* Os₃Pt in contact with a-SiO₂: DFT (r2SCAN) (remark: a learned potential made the glass) effective work function 4.744 eV, work function of the parted electrode 5.037 eV, unrelaxed work of separation 0.553 J/m²